Calculations on N_O in tetracalcium trialuminate (I-43m) (at (0.14, 0.14, 0.41), Wyckoff 24g, synthesis conditions most conducive to this defect) with r2SCAN with HSE06 band edges yield an energy of formation for net charge 0 with the electron chemical potential at the VBM of 2.33 eV and an energy of formation for net charge -1 with the electron chemical potential at the VBM of 5.76 eV.
With r²SCAN, we obtain for Al3Li4Ge3O12Cl sodalite a high-frequency dielectric constant of 2.51, a phonon contribution to the static permittivity of 2.88, a refractive index of 1.58, an optical birefringence of 0.000, a normal-incidence reflectance below the band gap of 0.051 and an electronic contribution to the polarizability of 25.3 Å³ per formula unit.